First-principles data

- lanthanum titanium oxynitride in Pna2_1, No. 33: r²SCANh unit cell volume (20 atoms) 246.6 Å³
- Ag2Au in Cmcm: HSE06 cell volume 212.2 Å³, number of formula units Z 4, volume per atom 17.68 Å³
- zinc germanium nitride in R-3m, No. 166: PET-OMat-S (machine-learned potential) cell volume V (hexagonal axes) 118.2 Å³, number of formula units Z 3
- BaGeP in P-6m2: r²SCAN-L unit cell volume 81.49 Å³, number of formula units Z 1